First-principles data

* orthorhombic LaYO3 (100) on an orthorhombic BiInO3 (010) substrate: r2SCAN+rVV10 with HSE06 band edges valence band offset (LaYO3 relative to BiInO3) -0.53 eV
* trigonal Se in P3121, No. 152: rVV10 (remark: doubtful: it relaxed to a cell whose proportions differ from the given one's by over 8%; without LO-TO splitting) highest optical phonon frequency at Γ 193 cm⁻¹ [experiment: highest zone-centre phonon 237 cm⁻¹ (trigonal, A1 Raman)]